Computed values

| Compound | Space group | System | Functional | Remark | Result |
|---|---|---|---|---|---|
| TiV3(110) surface | Cmcm, #63 | 9.9 Å film | rVV10 | doubtful: it includes the strain energy of another functional's geometry | surface energy per unit area 2.45 J/m² |
| TaNbVW | Pmmm | - | r²SCAN | - | average Bader volume of Ta 17.1 Å³; average Bader volume of Nb 15.9 Å³; average Bader volume of V 12.7 Å³; average Bader volume of W 20.5 Å³ |
| PuMnGe | P6_3/mmc, #194 | - | r²SCAN | - | net magnetic moment μ 0.46 μB/atom |
| Na3Bi2ScTe6 | C2/m | - | r²SCAN shifted to the HSE06 gap + spin-orbit coupling | - | refractive index at 589 nm for light polarized along b 4.10; refractive index at 589 nm nearly normal to the ab plane 3.61; real part of the refractive index at 589 nm with the electric field 6° off the a axis 4.32 |
| Sc2InN | R-3m, #166 | - | LDA | - | near-Fermi-level density of states (DOS, window half-width ≈ 0.2 eV) 0.541 states/eV per atom; Fermi-surface average of v_F 4.311 10⁵ m/s |
| CsBe4P3 | P4/mmm, #123 | - | PET-OMat-S (machine-learned potential) | - | Hill-averaged shear modulus G_H 38.18 GPa; modulus of elasticity (Hill average) 91.83 GPa; elastic stiffness coefficient c11 141.7 GPa; elastic stiffness coefficient c12 9.43 GPa; elastic stiffness coefficient c13 23.27 GPa; elastic stiffness coefficient c33 78.99 GPa |
| MgB2SeS3 | Cm | +0.75% biaxial strain in the (100) plane | HSE06 | - | V/N 18.5 A^3/atom |
| Hf2ZrRh | P4/mmm, #123 | - | rSCAN | - | near-Fermi-level density of states (DOS, window half-width ≈ 0.2 eV) 0.906 states/eV per atom |
| BaPd2GaSn | P4/nmm | - | r²SCAN | - | EFG V_zz (Ba) -2.49 ×10²¹ V/m²; η_Q(Ba) 0.00; modulus of the barium nuclear quadrupole coupling e²Qq/h 14.2 MHz; highest Ba NQR frequency 7.09 MHz; EFG V_zz (Ga) 3.63 ×10²¹ V/m²; η_Q(Ga) 0.00 |
| MgCu2GeSeTe3 | Cm, #8 | - | PET-MAD-S 1.6+D3(BJ) (machine-learned potential) | - | lowest zone-center optical phonon frequency (negative if imaginary) 51.77 cm^-1 |
| Sr4Bi2O | P2_1/m, #11 | electrons in the conduction band | r²SCAN + spin-orbit coupling | The undoped crystal's own electrons and holes change the coefficient by 10 μV/K or more up to 10¹⁸ per cm³ at 600 K and up to 10¹⁹ at 900 K, and the second set's often at heavier doping and lower temperature too. Those values hang on the gap, and on giving electrons and holes the same relaxation time. r2SCAN usually makes a gap too narrow. HSE06 gives these bands a gap of 0.14 eV | thermoelectric power (TEP) at 900 K with doping of 1e+18 per cubic centimetre -114 μV K⁻¹; thermoelectric power (TEP) at 900 K with doping of 1e+19 per cubic centimetre -164 μV K⁻¹; thermoelectric power (TEP) at 900 K with doping of 1e+20 per cubic centimetre -122 μV K⁻¹ |
| Ti5NbMn6 | Immm | - | r²SCAN | - | E_f -0.10 eV/atom |